[r²SCAN+U] Sr2AlMoO6 [I4/mmm, no. 139]: E_hull = 0.0 meV/atom, crystal density = 5.62 g/cm³
[r2SCAN] cubic antiperovskite Na3OI: E_hull = 0.0 meV/atom, cohesion energy = 2.89 eV per atom, crystal density = 3.46 g/cm³, E_form (SOC) = -1.422 eV per atom
[r²SCAN+U] TlWF6 [P-1, no. 2]: E_hull = 0.0 meV/atom, crystal density = 6.47 g/cm³
[r²SCAN+rVV10] ZnInAsSe [R3m]: E_hull = 49 meV/atom, cohesion energy = 3.07 eV per atom, crystal density = 5.44 g/cm³
[r²SCAN+rVV10] Cs2AgHgBr5 [Cmc21, no. 36]: E_hull = 33 meV/atom, cohesion energy = 2.61 eV per atom, crystal density = 5.00 g/cm³, E_form (SOC) = -1.178 eV per atom
[r²SCAN+rVV10] C4H18CaCl2O8 [C2/c, no. 15]: E_hull = 95 meV/atom, cohesion energy = 4.02 eV per atom, crystal density = 1.70 g/cm³
[r²SCAN+rVV10] ordered AlTeBr0.5Cl0.5 [Cm, no. 8]: E_hull = 20 meV/atom, cohesion energy = 3.52 eV per atom, crystal density = 3.68 g/cm³, E_form (SOC) = -0.967 eV per atom
[r2SCAN] GdH3 [P63/mmc, no. 194]: E_hull = 6 meV/atom, cohesion energy = 3.42 eV per atom, crystal density = 6.63 g/cm³; vs experiment: GdH3 (hexagonal): density = 6.57 g/cm³
[r²SCAN+rVV10] AuInS2 [P21]: E_hull = 59 meV/atom, cohesion energy = 3.60 eV per atom, crystal density = 6.46 g/cm³, E_form (SOC) = -0.438 eV per atom
[r²SCAN+rVV10] TlPb2LaSe4 [P2/m, no. 10]: E_hull = 46 meV/atom, cohesion energy = 4.06 eV per atom, crystal density = 7.47 g/cm³, E_form (SOC) = -1.039 eV per atom
[r²SCAN+rVV10] BaPb5Br12 [C2/m, no. 12]: E_hull = 60 meV/atom, cohesion energy = 3.22 eV per atom, crystal density = 5.47 g/cm³, E_form (SOC) = -1.166 eV per atom
[r²SCAN+rVV10] La6MnBr10 [P-1, no. 2]: E_hull = 41 meV/atom, cohesion energy = 4.37 eV per atom, crystal density = 5.01 g/cm³
[r2SCAN] KAgH2 [I-42d, no. 122]: E_hull = 38 meV/atom, cohesion energy = 2.22 eV per atom, crystal density = 3.88 g/cm³
[r²SCAN+U] UTiF7 [P21, no. 4]: E_hull = 0.0 meV/atom, crystal density = 5.02 g/cm³
[r²SCAN+rVV10] Na2UBr6 [P-31m, no. 162]: E_hull = 0.0 meV/atom, cohesion energy = 3.60 eV per atom, crystal density = 4.40 g/cm³
[r²SCAN+rVV10] K3UPu2S6 [C2/m, no. 12]: E_hull = 0.0 meV/atom, cohesion energy = 4.80 eV per atom, crystal density = 5.34 g/cm³, E_form (SOC) = -1.894 eV per atom
[r²SCAN+rVV10] ordered Ba0.5Ca0.5Te [I41/amd, no. 141]: E_hull = 57 meV/atom, cohesion energy = 4.33 eV per atom, crystal density = 4.74 g/cm³, E_form (SOC) = -1.956 eV per atom
[r²SCAN+rVV10] ordered Sb2Se2.625S0.375 [P-1, no. 2]: E_hull = 2 meV/atom, cohesion energy = 3.06 eV per atom, crystal density = 5.58 g/cm³, E_form (SOC) = -0.282 eV per atom
[r²SCAN+rVV10] Tl2HoInI6 [R3] (remark: 4f levels left out): E_hull = 49 meV/atom, crystal density = 5.46 g/cm³, E_form (SOC) = -0.947 eV per atom
[r2SCAN] Ca(AsF3)(AsF6)2 [P212121, no. 19]: E_hull = 0.0 meV/atom, cohesion energy = 3.88 eV per atom, crystal density = 3.21 g/cm³
[r²SCAN+rVV10] C17H19ClN2S [Pc, no. 7]: E_hull = 145 meV/atom, cohesion energy = 4.84 eV per atom, crystal density = 1.36 g/cm³
[r2SCAN] YbBeF4 [P21/c, no. 14]: E_hull = 0.0 meV/atom, cohesion energy = 5.34 eV per atom, crystal density = 6.12 g/cm³, E_form (SOC) = -3.761 eV per atom
[r²SCAN+U] RaMn2F6 [P-31m]: E_hull = 29 meV/atom, crystal density = 4.78 g/cm³, E_form (SOC) = -3.317 eV per atom
[r²SCAN+rVV10] C13H12ClN3O3 [Cc, no. 9]: E_hull = 274 meV/atom, cohesion energy = 4.98 eV per atom, crystal density = 1.59 g/cm³
[r²SCAN+U] Ba2MnO4 [Pnma, no. 62]: E_hull = 89 meV/atom, crystal density = 5.62 g/cm³
[r²SCAN+U] CsNiO2 [C2/m, no. 12]: E_hull = 4 meV/atom, crystal density = 4.24 g/cm³
[r²SCAN+rVV10] CsTlSiTe2S [C2/m, no. 12]: E_hull = 7 meV/atom, cohesion energy = 3.40 eV per atom, crystal density = 5.03 g/cm³, E_form (SOC) = -0.708 eV per atom
[r2SCAN] Cs3Rb2KF6 [C2/m, no. 12]: E_hull = 13 meV/atom, cohesion energy = 3.67 eV per atom, crystal density = 4.16 g/cm³
[r2SCAN] La2AlN3 [C2/c]: E_hull = 0.0 meV/atom, cohesion energy = 5.89 eV per atom, crystal density = 6.26 g/cm³
[r²SCAN+U] Ca2ScMoO6 [P21/c, no. 14]: E_hull = 0.0 meV/atom, crystal density = 4.37 g/cm³
[r²SCAN+rVV10] Ca6SbAs3 [Cmc21]: E_hull = 86 meV/atom, cohesion energy = 3.78 eV per atom, crystal density = 3.20 g/cm³, E_form (SOC) = -1.257 eV per atom
[r²SCAN+rVV10] nitronium nitrate (N2O5): E_hull = 32 meV/atom, cohesion energy = 3.58 eV per atom, crystal density = 2.27 g/cm³; vs experiment: density = 2.05 g/cm³ (hexagonal, 288 K)